First-principles data

r2SCAN+D4 run on Ba3V4O13 [C2/c, #15] finished: volume of the unit cell = 1333 Å³, number of atoms in the cell = 80
r2SCAN+rVV10 run on CsGeAt3 [R3m] finished: unit cell volume (hexagonal axes) = 678.1 Å³, number of formula units Z = 3